Crystal & Space group & System & Theory & Result \\
\hline
SrCd2Sn2 & P4/nmm & element: Sr & a learned potential, harmonic, on a structure that the potential relaxed and DFT didn't & lowest Γ-point optical phonon frequency from a machine-learned potential (negative if imaginary) -20 1/cm; MLIP highest zone-center phonon frequency without the non-analytical correction 186 1/cm; lowest phonon frequency at cell-doubling wavevectors from a machine-learning potential (negative if imaginary) -20 1/cm; imaginary soft-mode frequency from an ML potential (most negative value, 0 if none) -20 1/cm; maximum phonon frequency (machine-learning potential) 190 1/cm \\
phase III potassium nitrate & - & - & PET-MAD, harmonic (on a structure that the potential relaxed and DFT didn't) & lowest Γ-point optical phonon frequency from a machine-learned potential (negative if imaginary) 121 1/cm; MLIP highest zone-center phonon frequency without the non-analytical correction 1339 1/cm; lowest phonon frequency at cell-doubling wavevectors from a machine-learning potential (negative if imaginary) 61 1/cm; imaginary soft-mode frequency from an ML potential (most negative value, 0 if none) 0 1/cm; maximum phonon frequency (machine-learning potential) 1421 1/cm; first moment of the normalised phonon DOS from a machine-learned potential 472 1/cm \\
KNa2PO4 & Pnma & - & PET-MAD, harmonic, on a structure that the potential relaxed and DFT didn't & lowest Γ-point optical phonon frequency from a machine-learned potential (negative if imaginary) 19 1/cm; MLIP highest zone-center phonon frequency without the non-analytical correction 1062 1/cm; lowest phonon frequency at cell-doubling wavevectors from a machine-learning potential (negative if imaginary) 37 1/cm; imaginary soft-mode frequency from an ML potential (most negative value, 0 if none) 0 1/cm; maximum phonon frequency (machine-learning potential) 1087 1/cm; first moment of the normalised phonon DOS from a machine-learned potential 373 1/cm \\
tetragonal LaPt2AuIn4 & P4/mmm & element: La & a learned potential, harmonic, on a structure that the potential relaxed and DFT didn't & lowest Γ-point optical phonon frequency from a machine-learned potential (negative if imaginary) 44 1/cm; MLIP highest zone-center phonon frequency without the non-analytical correction 174 1/cm; lowest phonon frequency at cell-doubling wavevectors from a machine-learning potential (negative if imaginary) 22 1/cm; imaginary soft-mode frequency from an ML potential (most negative value, 0 if none) 0 1/cm; maximum phonon frequency (machine-learning potential) 192 1/cm; first moment of the normalised phonon DOS from a machine-learned potential 106 1/cm \\
trigonal LiYSe2 & P3m1 & - & a learned potential, harmonic, on a structure that the potential relaxed and DFT didn't & lowest Γ-point optical phonon frequency from a machine-learned potential (negative if imaginary) -11 1/cm; MLIP highest zone-center phonon frequency without the non-analytical correction 470 1/cm; lowest phonon frequency at cell-doubling wavevectors from a machine-learning potential (negative if imaginary) -11 1/cm; imaginary soft-mode frequency from an ML potential (most negative value, 0 if none) -11 1/cm; maximum phonon frequency (machine-learning potential) 470 1/cm \\
tetragonal LiYSb2 & P4/nmm & - & PET-MAD, harmonic, on a structure that the potential relaxed and DFT didn't & lowest Γ-point optical phonon frequency from a machine-learned potential (negative if imaginary) 58 1/cm; MLIP highest zone-center phonon frequency without the non-analytical correction 345 1/cm; lowest phonon frequency at cell-doubling wavevectors from a machine-learning potential (negative if imaginary) 32 1/cm; imaginary soft-mode frequency from an ML potential (most negative value, 0 if none) 0 1/cm; maximum phonon frequency (machine-learning potential) 363 1/cm; first moment of the normalised phonon DOS from a machine-learned potential 156 1/cm \\
RbInP2Se6 & P312 & element: Rb & PET-OMAD, harmonic (on a structure that the potential relaxed and DFT didn't) & lowest Γ-point optical phonon frequency from a machine-learned potential (negative if imaginary) -47 1/cm; MLIP highest zone-center phonon frequency without the non-analytical correction 446 1/cm; lowest phonon frequency at cell-doubling wavevectors from a machine-learning potential (negative if imaginary) -48 1/cm; imaginary soft-mode frequency from an ML potential (most negative value, 0 if none) -48 1/cm; maximum phonon frequency (machine-learning potential) 454 1/cm \\
trigonal InBi4F & P-3m1 & - & a learned potential, harmonic, on a structure that the potential relaxed and DFT didn't & lowest Γ-point optical phonon frequency from a machine-learned potential (negative if imaginary) 15 1/cm; MLIP highest zone-center phonon frequency without the non-analytical correction 287 1/cm; lowest phonon frequency at cell-doubling wavevectors from a machine-learning potential (negative if imaginary) -77 1/cm; imaginary soft-mode frequency from an ML potential (most negative value, 0 if none) -92 1/cm; maximum phonon frequency (machine-learning potential) 308 1/cm \\